First-principles data

monoclinic BiSbTe3 (P2/m, monoclinic)
functional: PBE+D3(BJ)
cell volume (Z = 2): 326.8 Å³

monoclinic PbGeSi7C (Pm, monoclinic)
functional: r²SCAN
cell volume V (Z = 2): 400.1 Å³

hexagonal SnAt2 (P63mc, hexagonal)
functional: r2SCAN+rVV10
unit cell volume: 257.1 Å³
number of formula units Z: 2

orthorhombic InTaO4 (Pbcn, orthorhombic)
functional: r²SCAN
volume of the conventional unit cell: 286.1 Å³
number of formula units Z: 4